Q: What does PET-OMat-S (machine-learned potential) give for ScAlTa2O8 (Imm2)?
A: The unit cell volume is 272.9 Å³, the number of formula units Z is 2 and the volume per atom is 11.37 Å³.

Task: estimate the r²SCAN result for RbKBa5Sr (Amm2).
Answer: unit cell volume 1108 Å³ and number of formula units Z 2

Task: estimate the r²SCAN result for SrHgPb (P63mc).
Answer: unit cell volume 183.1 Å³ and number of formula units Z 2

Q: What does r²SCAN give for Ca2Ag (I4/mcm)?
A: The conventional cell volume (Z = 4) is 372.8 Å³.

Q: What does r²SCAN give for GdCoIn5 (P4/mmm)?
A: The unit cell volume (Z = 1) is 155.3 Å³.

Task: estimate the GGA-PBEsol result for KNi2TeSe (Cmcm).
Answer: unit cell volume 422.5 Å³ and number of formula units Z 4

Task: estimate the r2SCAN+rVV10 result for NiMnTe3 (Cm).
Answer: cell volume V 235.2 Å³, number of formula units Z 2 and volume per atom 23.52 Å³

Q: What does TM give for SrGa2Al4 (Cmmm)?
A: The volume of the conventional unit cell is 269.3 Å³ and the number of formula units Z is 2.

Task: estimate the r2SCAN+U result for LiCuO2 (P21/c).
Answer: volume of the unit cell 73.28 Å³ and number of formula units Z 2

Task: estimate the r2SCAN+rVV10 result for Cm(NO3)(OH)2 (P21).
Answer: unit-cell volume 181.4 Å³ and number of atoms in the cell 18

Task: estimate the RPBE result for In2CN (R-3m).
Answer: cell volume V (hexagonal axes) 167.3 Å³ and number of atoms in the cell 12

Q: What does rVV10 give for NbWMoSe6 (Cm)?
A: The cell volume is 390.6 Å³ and the number of formula units Z is 2.